Calculated properties

When Sr₃GaP₃ (space group Cmce, no. 64) is calculated with r²SCAN+rVV10 shifted to the HSE06 gap, the refractive index n along [100] at λ = 589 nm is 3.43, the n (E ∥ b, λ = 589 nm) is 3.15 and the refractive index nc at 589 nm is 3.23.
When Fe2TiAl (space group Fm-3m) is calculated with r²SCAN+DMFT at 600 K with a fixed double counting, paramagnetic, the band gap of the paramagnetic state from DMFT is 0.0 eV, the m*/m_band (DMFT) is 1.44, the DMFT Sommerfeld coefficient Cel/T per formula unit is 16.1 mJ/(mol K²), the maximum root-mean-square z component of the instantaneous local moment in DMFT is 1.67 Bohr magnetons and the DMFT persistent local moment is 0.35 Bohr magnetons.
We ran r²SCAN+rVV10 shifted to the HSE06 gap on AuAlTe2 (space group Cc) and found that its index of refraction at 589 nm for light polarized 28° from the c-axis is 3.18, its n (E ∥ b, λ = 589 nm) is 3.19 and its refractive index at 589 nm for light polarized at 11° to a is 3.63.
When the complex formed by C at the O position and Ti at the In position in c-diindium trioxide is calculated with PBE0 (remark: the host may rearrange around C_O–Ti_In(+5); C_O–Ti_In(+5) may not be converged), the E(+5/+2) - E_VBM is 2.39 eV.
We ran r²SCAN on La3Mg3Ir2Pt (space group P-62m) and found that its computed Eg^SOC is 0.00 eV.
We ran r²SCAN+U on SrTiO₂ (space group Cmcm, no. 63) and found that its average volume per atom is 15.7 Å³/atom.
We ran r²SCAN on TiTa₂Fe₈Al (space group P3m1, no. 156) and found that its computed band gap is 0.00 eV.
We ran r²SCAN+rVV10 on C₁₂H₂₂BN (space group P2₁, no. 4) and found that its electron effective mass m* is 2.60 m0.
We ran r²SCAN+rVV10 on a Pd(111) (Fm3̄m)/NiF₂(101) (P4₂/mnm) junction and found that its smallest cross-interface atomic separation is 2.23 Å and its interface dipole Δ is -0.44 eV.
When the neutral U vacancy in UPd₂Al₃ (space group P6/mmm, no. 191) (36 atoms/cell) is calculated with GGA-PBEsol (remark: not the ground state), the N(E) within ~0.4 eV of EF is 1.240 states/eV per atom, the degree of spin polarisation around EF is 56.83 %, the total magnetic moment per cell is 11.37 Bohr magnetons and the highest spin magnetic moment among all atomic sites is 2.045 Bohr magnetons.
We ran r²SCAN + spin-orbit coupling on Hf₂CoAs₂ (space group P6₃/mmc, no. 194) and found that its spin-only saturation magnetization μ₀M_s is 0.12 T.
We ran r²SCAN+rVV10 on a GaAs(110) (F4̄3m)/SrZrO₃(100) (Pm3̄m) junction, fit 3 and found that its separation work is 0.850 J/m2, its smallest cross-interface atomic separation is 1.92 Å and its interface dipole Δ is 1.81 eV.
When Ag₂ScAlTe₄ (space group I4̄, no. 82) is calculated with r²SCAN+rVV10, the valence-band separation Ev1 − Ev2 is 0.03 eV.
We ran PBEsol + spin-orbit coupling on PtAuAl₄ (space group P4/mmm, no. 123) and found that its a-axis resistivity at room temperature is 7.6 micro-ohm cm and its c-axis resistivity at room temperature is 8.6 micro-ohm cm.
We ran r²SCAN+rVV10 on C₆H₁₀O₃ (space group P1̄, no. 2) and found that its mh at 8° to [100] is 1.6 m0, its hole effective mass at 8° from the normal to the ac plane is 3.9 m0 and its hole mass 5° off the c-axis is 12 m0.
We ran r²SCAN on LaRh (space group Pnma, no. 62) and found that its minimum La–Rh interatomic distance is 2.90 Å.
When a Ge(110) (Fd3̄m)/GaAs(110) (F4̄3m) junction is calculated with r²SCAN+rVV10, the separation work is 2.10 J/m2, the smallest cross-interface atomic separation is 2.43 Å and the interface dipole Δ is 0.140 eV.
We ran PBEsol+U on RuO₂ (ruthenia) (space group P2₁/c, no. 14) and found that its ωLO,max is 735 cm-1.
When a neutral Al vacancy in Ag2AlTe3 (space group Cc) (36-atom cell, from the pure elements) is calculated with PET-OMAD-S (machine-learned potential), the E_form is 2.45 eV.
When ordered Rb₀.₅K₀.₅AlSn (space group P4mm, no. 99) is calculated with HSE, the computed band gap is 0.00 eV.
When Rb3LiSc2Cl9 (space group P-3m1) is calculated with r²SCAN+rVV10, the EFG Vzz (Li) is 0.00 ×10²¹ V/m², the EFG Vzz (Sc) is -1.47 ×10²¹ V/m², the EFG asymmetry (Sc) is 0.00, the magnitude of the Sc quadrupole coupling constant is 7.83 MHz and the frequency of the uppermost Sc NQR line is 1.68 MHz.
When YCoSi (space group P4/nmm, no. 129) is calculated with r²SCAN, the bulk modulus B0 is 96 GPa.
We ran r²SCAN+rVV10 on C₆H₆CuIN₂O (space group P2₁/c, no. 14) and found that its stiffness coefficient c46 is -1.1 GPa.
When T′-Pr2CuO4 (space group I4/mmm) (at 600 K) is calculated with r²SCAN, the median phonon group velocity (heat-carrying modes, minimum-κ direction) is 2.1 km/s and the median τph (heat carriers, lowest-κ direction) is 3.2 ps.
When C₂₆H₁₈N₆O₁₂ (space group P1̄, no. 2) is calculated with r²SCAN+rVV10, the average volume per atom is 9.7 Å³/atom.
When TaRu₃P₂ (space group Pmc2₁, no. 26) is calculated with r²SCAN, the formation energy is -0.65 eV atom⁻¹.
When CaPd₂Pt₃ (space group P6/mmm, no. 191) is calculated with r²SCAN, the ωp is 4.90 eV, the rms band velocity at the Fermi level is 5.57 ×10⁵ m/s, the ρ·λ is 12.3 ×10⁻¹⁶ Ω m², the ωp,min is 4.72 eV, the largest principal value of ωp is 5.24 eV and the product of resistivity and electron mean free path along the most favourable axis is 9.12 ×10⁻¹⁶ Ω m².
When Zn₃Al (space group Cmmm, no. 65) is calculated with optPBE-vdW (remark: without LO-TO splitting), the highest Γ-point phonon frequency is 258 cm-1.
When Ru(0001) (P6₃/mmc) deposited on Ba₂ZnN₂(110) (I4/mmm) is calculated with r²SCAN+rVV10 with HSE06 band edges (remark: this method failed a lab check: a barrier's change between two metals on one substrate), the electron Schottky barrier is 0.00 eV and the hole Schottky barrier is 1.18 eV.
We ran MACE-MPA-0 (machine-learned potential) on ScNbO₄ (scandium orthoniobate) (space group Cmc2₁, no. 36) and found that its lowest zone-center optical phonon frequency (negative if imaginary) is 50.73 cm-1.
When GeBi₂Sb₂Te₇ (space group P3̄m1, no. 164) is calculated with rVV10, the average volume per atom is 33.9 Å³/atom.
When Hf₅In₃B (space group P6₃/mcm, no. 193) is calculated with r²SCAN, the electron occupation of the 2p subshell per boron atom is 2.5 and the centroid of the occupied B 2p PDOS (EF = 0) is -2.46 eV.